{"compound": "NiSi2", "space_group": "Fm-3m", "system": "+1.5% biaxial strain in the (001) plane", "method": "SevenNet-l3i5 (machine-learned potential)", "E(ε) − E(0) [meV atom⁻¹]": 1.223, "average in-plane stress (tensile positive) [GPa]": 1.021}